Calculated properties

Fe2Sc4Si3Ge (Cm) by r2SCAN → mean distance from Si to its 10 nearest neighbours 2.654 Å, mean distance from Ge to its 10 nearest neighbours 2.679 Å